Computed values

We ran DFT-r2SCAN on Cu3CaBa4O9 [Pm-3n] and found that its lattice vibrational entropy at 50 K is 39 J/(mol K), its lattice vibrational entropy at 100 K is 139 J/(mol K), its lattice vibrational entropy at 200 K is 325 J/(mol K), its lattice vibrational entropy at 298 K is 462 J/(mol K), its lattice vibrational entropy at 600 K is 734 J/(mol K) and its lattice vibrational entropy at 1000 K is 945 J/(mol K). We ran DFT-r2SCAN on ZrCaO3 [R3c] and found that its constant-volume heat capacity (Cv, 50 K) is 11.0 J/(mol K), its constant-volume heat capacity (Cv, 100 K) is 39.5 J/(mol K), its constant-volume heat capacity (Cv, 200 K) is 80.5 J/(mol K), its constant-volume heat capacity (Cv, 298 K) is 99.5 J/(mol K), its constant-volume heat capacity (Cv, 600 K) is 117.0 J/(mol K) and its constant-volume heat capacity (Cv, 1000 K) is 122.0 J/(mol K). Experiment gives ZrCaO3 (Pnma) a heat capacity of 99.55 J/(mol K) (296.1 K). When InRhTiO5 [P21/c] is calculated with PET-MAD, harmonic, on a structure that the potential relaxed and DFT didn't, the ω_upper/ω_lower of the lowest phonon gap (MLIP, 1 if none) is 1.03, the zero-point energy from a machine-learned potential is 68.1 meV/atom and the vibrational entropy at 298 K from a machine-learning potential is 149.6 J/(mol K). When Ag2Ga2TeS3 [C2] is calculated with r2SCAN, harmonic, at constant volume, the lattice specific heat at 298 K in the harmonic approximation (r2SCAN) is 185.6 J/(mol K).